First-principles data

According to r2SCAN with HSE06 band edges, tin replacing bismuth in Ba2LaBiO6 (C2/m) has a zero-phonon line (ZPL) for electron capture at q = 0 of 2.38 eV, a lattice relaxation energy for electron capture by the 0 charge state of 1.13 eV, a mean phonon energy E_ph for capture of an electron by the 0 charge state of 46 meV, a lower-bound estimate of the Huang–Rhys parameter S for electron trapping in charge state 0 of 24.3, a classical electron capture barrier ΔE_b (initial charge 0) of 0.35 eV and a luminescence band maximum for radiative capture of an electron by the defect with charge 0 of 1.25 eV. At the r2SCAN with HSE06 band edges level, an erbium-on-potassium antisite in K3ErSi3O8(OH)2 (Pnma) (site 4c at 0.13 0.25 0.08) (remark: further charges may be stable) shows a ZPL position for hole capture by a center of charge +1 of 5.25 eV, an average vibrational quantum for hole capture by a center of charge +1 of 67 meV, an emission peak energy for radiative hole capture in charge state +1 of 3.84 eV and a photoluminescence linewidth at 300 K for recombination of a valence-band hole with the defect in charge state +1 of 0.78 eV. According to r2SCAN with HSE06 band edges, F on O's site in TiSnO4 (Cm) (site 2a at 0.12 0 0.78) (remark: further charges may be stable) has a ZPL position for hole capture by a center of charge 0 of 3.11 eV, an E_rel (h⁺ capture at q = 0) of 0.86 eV, an average vibrational quantum for hole capture by a center of charge 0 of 75 meV, a lower bound on the Huang–Rhys factor S for hole capture in charge state 0 of 11.6, a classical barrier for nonradiative hole capture in charge state 0 of 1.47 eV and an emission peak energy for radiative hole capture in charge state 0 of 2.25 eV. At the DD-RSH-CAM level, carbon replacing silicon in β-Si3N4 (P63/m) shows a ZPL position for hole capture by a center of charge -1 of 4.91 eV, an E_rel (h⁺ capture at q = -1) of 1.63 eV, an average vibrational quantum for hole capture by a center of charge -1 of 70 meV, a lower bound on the Huang–Rhys factor S for hole capture in charge state -1 of 23.3, a classical barrier for nonradiative hole capture in charge state -1 of 1.65 eV and an emission peak energy for radiative hole capture in charge state -1 of 3.28 eV. At the r2SCAN+rVV10 with HSE06 band edges level, interstitial Li in VO(PO4) (P4/n) shows a ZPL position for hole capture by a center of charge 0 of 2.23 eV, an average vibrational quantum for hole capture by a center of charge 0 of 104 meV and an emission peak energy for radiative hole capture in charge state 0 of 1.84 eV. According to r2SCAN+rVV10 with HSE06 band edges, H vacancy in Dy(H2PO2)3 (C2/m) (site 8j at 0.24 0.19 0.87) (remark: By its imaginary polar vibration the perfect crystal would distort at 0 K, and these numbers are for the undistorted form) has a ZPL position for hole capture by a center of charge -1 of 3.89 eV, an E_rel (h⁺ capture at q = -1) of 1.41 eV, an average vibrational quantum for hole capture by a center of charge -1 of 84 meV, a classical barrier for nonradiative hole capture in charge state -1 of 1.09 eV, an emission peak energy for radiative hole capture in charge state -1 of 2.48 eV and a photoluminescence linewidth at 300 K for recombination of a valence-band hole with the defect in charge state -1 of 0.84 eV. At the r2SCAN with HSE06 band edges level, chlorine replacing sulfur in KPt2S3 (R-3m) shows a ZPL position for hole capture by a center of charge 0 of 1.15 eV, an E_rel (h⁺ capture at q = 0) of 0.49 eV, an average vibrational quantum for hole capture by a center of charge 0 of 23 meV, a lower bound on the Huang–Rhys factor S for hole capture in charge state 0 of 20.9, a classical barrier for nonradiative hole capture in charge state 0 of 0.23 eV and an emission peak energy for radiative hole capture in charge state 0 of 0.66 eV. At the r2SCAN with HSE06 band edges level, a tin monovacancy in Ag2ZnSnS4 (I-4) shows a ZPL position for hole capture by a center of charge +1 of 0.90 eV and an E_rel (h⁺ capture at q = +1) of 0.67 eV. At the r2SCAN+rVV10 with HSE06 band edges level, S on O's site in C16H6O8Pb2 (C2/m) (site 8j at 0.2 0.19 0.79) shows a zero-phonon line (ZPL) for electron capture at q = +1 of 2.89 eV, a lattice relaxation energy for electron capture by the +1 charge state of 0.81 eV, a mean phonon energy E_ph for capture of an electron by the +1 charge state of 68 meV, a classical electron capture barrier ΔE_b (initial charge +1) of 1.34 eV, a luminescence band maximum for radiative capture of an electron by the defect with charge +1 of 2.08 eV and a PL band width W(300 K) for electron capture by the +1 state of 0.59 eV. According to r2SCAN with HSE06 band edges, nitrogen replacing oxygen in parawollastonite (CaSiO3) (site 4e at 0.27 0.12 0.39) has a zero-phonon line (ZPL) for electron capture at q = 0 of 3.82 eV, a lattice relaxation energy for electron capture by the 0 charge state of 1.49 eV, a mean phonon energy E_ph for capture of an electron by the 0 charge state of 81 meV, a lower-bound estimate of the Huang–Rhys parameter S for electron trapping in charge state 0 of 18.4 and a luminescence band maximum for radiative capture of an electron by the defect with charge 0 of 2.33 eV. According to r2SCAN with HSE06 band edges, a native zinc interstitial in Zn3WN4 (Pmn21) (remark: further charges may be stable) has a ZPL position for hole capture by a center of charge +1 of 2.66 eV, an E_rel (h⁺ capture at q = +1) of 0.55 eV, an average vibrational quantum for hole capture by a center of charge +1 of 59 meV, a lower bound on the Huang–Rhys factor S for hole capture in charge state +1 of 9.3, a classical barrier for nonradiative hole capture in charge state +1 of 2.06 eV and an emission peak energy for radiative hole capture in charge state +1 of 2.12 eV. At the r2SCAN with HSE06 band edges level, an erbium monovacancy in tetragonal ErPO4 shows a zero-phonon line (ZPL) for electron capture at q = -2 of 5.48 eV, a lattice relaxation energy for electron capture by the -2 charge state of 1.35 eV, a mean phonon energy E_ph for capture of an electron by the -2 charge state of 80 meV, a lower-bound estimate of the Huang–Rhys parameter S for electron trapping in charge state -2 of 16.9, a classical electron capture barrier ΔE_b (initial charge -2) of 3.15 eV and a luminescence band maximum for radiative capture of an electron by the defect with charge -2 of 4.13 eV.